NiPt5Sb (P4/mmm) by r²SCAN => net moment 0.0 μB per atom
Ra3Cr2Se6 (R-3c) by r²SCAN => net moment 0.0 μB per atom